Simulation summary

rhombohedral SrMn2(PO4)2 (R-3) by r²SCAN+U → ΔE_hull 36 meV/atom, ρ 4.21 g/cm^3
triclinic CsPuBr5 (P-1) by r²SCAN+rVV10 → ΔE_hull 38 meV/atom, atomization energy per atom 3.45 eV per atom, ρ 5.12 g/cm^3, SOC-corrected formation energy -1.763 eV per atom
monoclinic (NH4)4P2O7 (C2/c) by r²SCAN+rVV10 → ΔE_hull 0.0 meV/atom, atomization energy per atom 3.97 eV per atom, ρ 1.65 g/cm^3 [expt.: density = 1.61 g/cm³]
orthorhombic PdSnS (Pca21) by r2SCAN → ΔE_hull 0.0 meV/atom, atomization energy per atom 3.98 eV per atom, ρ 7.26 g/cm^3, SOC-corrected formation energy -0.539 eV per atom
orthorhombic CoSn2O5 (Cmcm) by r²SCAN+U → ΔE_hull 49 meV/atom, ρ 5.98 g/cm^3, SOC-corrected formation energy -1.729 eV per atom
orthorhombic C7H6NNaO3S2 (P212121) by r²SCAN+rVV10 → ΔE_hull 217 meV/atom, atomization energy per atom 4.83 eV per atom, ρ 1.77 g/cm^3
NaCoZr2F11 (C2/m) by r²SCAN+U → ΔE_hull 6 meV/atom, ρ 3.68 g/cm^3
monoclinic C2HAgN4O2 (P21/c) by r²SCAN+rVV10 → ΔE_hull 549 meV/atom, atomization energy per atom 4.54 eV per atom, ρ 3.38 g/cm^3
Sb2SeSI2 (Pm) by r²SCAN+rVV10 → ΔE_hull 34 meV/atom, atomization energy per atom 2.72 eV per atom, ρ 5.17 g/cm^3, SOC-corrected formation energy -0.325 eV per atom
monoclinic Cs2Pu3O6 (C2/m) by r²SCAN+U → ΔE_hull 17 meV/atom, ρ 7.74 g/cm^3
orthorhombic MgBr2·H2O (Pnma) by r²SCAN+rVV10 → ΔE_hull 0.0 meV/atom, atomization energy per atom 3.49 eV per atom, ρ 3.24 g/cm^3
tetragonal Tl2PbSiTe4 (I-42m) by r²SCAN+rVV10 → ΔE_hull 23 meV/atom, atomization energy per atom 3.13 eV per atom, ρ 7.24 g/cm^3, SOC-corrected formation energy -0.244 eV per atom
monoclinic Li4MgSeO6 (C2) by r2SCAN → ΔE_hull 0.0 meV/atom, atomization energy per atom 4.24 eV per atom, ρ 3.65 g/cm^3
rhombohedral CsPCl6 (R-3m) by r²SCAN+rVV10 → ΔE_hull 20 meV/atom, atomization energy per atom 2.73 eV per atom, ρ 2.80 g/cm^3
Fr3BAsP (Cc) by r²SCAN+rVV10 → ΔE_hull 0.0 meV/atom, ρ 5.56 g/cm^3, SOC-corrected formation energy -0.508 eV per atom
orthorhombic TlScSnS3 (Cmcm) by r²SCAN+rVV10 → ΔE_hull 123 meV/atom, atomization energy per atom 4.33 eV per atom, ρ 4.82 g/cm^3, SOC-corrected formation energy -1.099 eV per atom
monoclinic LaEr3S6 (P21/m) by r2SCAN (remark: 4f levels left out) → ΔE_hull 0.0 meV/atom, ρ 5.89 g/cm^3
orthorhombic C14H8O3 (P21212) by r²SCAN+rVV10 → ΔE_hull 233 meV/atom, atomization energy per atom 5.58 eV per atom, ρ 1.59 g/cm^3
monoclinic C6H4Br2S3 (P21/c) by r²SCAN+rVV10 → ΔE_hull 226 meV/atom, atomization energy per atom 4.41 eV per atom, ρ 2.43 g/cm^3
triclinic MgMnV(PO4)2F2 (P-1) by r²SCAN+U → ΔE_hull 50 meV/atom, ρ 3.34 g/cm^3
double perovskite Sr2NdBiO6 by r2SCAN (remark: 4f levels left out) → ΔE_hull 0.0 meV/atom, ρ 6.65 g/cm^3, SOC-corrected formation energy -2.543 eV per atom
C14H16O2 (P21) by r²SCAN+rVV10 → ΔE_hull 150 meV/atom, atomization energy per atom 4.89 eV per atom, ρ 1.39 g/cm^3
orthorhombic LaAsSe3 (Pnma) by r2SCAN → ΔE_hull 78 meV/atom, atomization energy per atom 4.06 eV per atom, ρ 6.09 g/cm^3
monoclinic Rb2CdPuS4 (P2/m) by r²SCAN+rVV10 → ΔE_hull 26 meV/atom, atomization energy per atom 3.82 eV per atom, ρ 5.13 g/cm^3, SOC-corrected formation energy -1.458 eV per atom